| compound | space group | functional | result | measured |
|---|---|---|---|---|
| orthorhombic perovskite TiBaO$_3$ | - | r²SCANh | calculated smallest direct gap 4.00 eV; theoretical density 5.99 g/cm^3; ΔE vs. competing phases -40 meV atom⁻¹ | TiBaO3 (P4mm): density 6 g/cm³ (300 K); TiBaO3 (tetragonal, P4mm): smallest direct gap 3.05 eV (single crystal, 298 K, from k^2 extrapolation, optical absorption edge) |
| NpCuLiS$_3$ | Cmcm | HSE06 | calculated smallest direct gap 2.03 eV | - |